DFT results

hexagonal Co₃N(11-21) surface | r²SCAN | work function φ 4.88 eV
CoAl₅(11-20) surface (P-3m1), 8.4 Å film | LDA | work function φ 4.18 eV
LaPdGe₂(001) surface (Cmcm), 6.6 Å film | HISS | work function φ 3.88 eV
HfPt₃Pd₄(010) surface (Immm), 8.0 Å film | TM | work function φ 4.89 eV
TiGe2 (P6222), (11-20) surface, 10.6 Å film | rVV10 | work function φ 4.14 eV
TiMoB(111) surface (Cmcm) | r²SCAN | work function φ 4.50 eV
B33 ZrPd(110) surface | r²SCAN | work function φ 4.24 eV
TaNiB(102) surface (Pmmn), no spin | r²SCAN | work function φ 4.62 eV
Zr₃Ti₂Ga₃(10-10) surface (P6₃/mcm), outermost layer ZrGa, subsurface Zr | r²SCAN | work function φ 3.65 eV
Cu2MoBr6 (R-3), sheet, 2 layers | r2SCAN+D3(BJ) | work function φ 5.99 eV
Pt4InGe3 (Cmc21), (110) surface | r²SCAN | work function φ 4.42 eV
HoPt₂Si(101) surface (Pnma), outermost layer Ho, subsurface Ho and Pt₂Si | r²SCAN | work function φ 3.17 eV
CuZnBi (F-43m), (110) surface, 10.9 Å film | PBEsol | work function φ 4.36 eV
Li₃RhAl₄(114) surface (I4/mmm) | r²SCAN | work function φ 3.45 eV
10H-SiC(10-10) surface (P3m1), outermost layer SiC (out of Si₃C₃), subsurface Si₃C₃ | r²SCAN | work function φ 4.78 eV; vs measured: SiC (phase not stated): work function 3.5 eV (apparent (Richardson) work function, thermionic emission)
Ce2Sb (I4/mmm), (101) surface, ending in Ce over Ce and Sb | r2SCAN+rVV10 | work function φ 2.83 eV
antiperovskite La₃AlC(100) surface, outermost layer La₂C, subsurface LaAl | r²SCAN | work function φ 2.78 eV
Nb₂O₃(100) surface (C2/c), outermost layer O, subsurface Nb | r²SCAN | work function φ 4.10 eV
orthorhombic CaVO₃(100) surface (Pnma), 5.3 Å film | PBEsol | work function φ 2.81 eV
Zr8Au (I4/mmm), (100) surface, 14.3 Å film | HSE06 | work function φ 3.38 eV
ScRu₂(0001) surface (P6₃/mmc), outermost layer Sc, subsurface 3 Ru | r²SCAN | work function φ 2.44 eV
Cu₈Al, (100) slab, about 8 Å thick ({110} on the underlying cubic axes), with Ag for the outermost Cu | HSE06 | work function φ 4.09 eV
ScRh₃C(111) surface (Pm-3m), outermost layer ScRh₃, subsurface C | r²SCAN | work function φ 4.86 eV
HoRh₂Ge₂(101) surface (I4/mmm), outermost layer a half-occupied layer of Ho, subsurface Rh | r²SCAN | work function φ 3.68 eV
Zr₃TiAs₄(11-20) surface (P3m1), 9.3 Å film | PBEsol | work function φ 4.02 eV
Ti₂Ge₃(021) surface (Cmce) | r²SCAN | work function φ 4.09 eV
Ag2Zn2F7 (Fd-3m), (111) surface, ending in 3 F over F | r²SCAN | work function φ 7.80 eV
Ba3LaPt2O9 (C2/c), (110) surface, ending in BaO (out of BaPtO) over Ba (out of BaPt), O, 2 O, Pt (out of BaPt), Pt (out of BaPtO) and 2 O | r²SCAN | work function φ 3.12 eV
Co₃C(110) surface (Pnma) | r²SCAN | work function φ 4.70 eV
YFe₄Si₂(130) surface (Pnnm) | r²SCAN | work function φ 4.06 eV
LaRh₂Si₂(001) surface (I4/mmm), outermost layer Si, subsurface 2 Rh | r²SCAN | work function φ 4.69 eV
Hf₂Bi₂N(0001) surface (P-3m1) | r²SCAN | work function φ 3.81 eV